Simulation summary

wadeite-type K2TiSi3O9 by DFT (r2SCAN) => cell volume V (Z = 2) 395.4 Å³, volume per atom 13.18 Å³
tetragonal La2Zn2PSbO2 (space group P4mm) by GAM => cell volume V (Z = 1) 165.8 Å³
orthorhombic SrMg2Se3 (space group Immm) by hybrid DFT (HSE06) => cell volume V (12 atoms) 287.3 Å³, volume per atom 23.94 Å³
orthorhombic KRbAu2O4 (space group Amm2) by PBE+D3 (remark: doubtful: it relaxed to a cell whose proportions differ from the given one's by over 8%) => cell volume V 318.9 Å³, number of formula units Z 2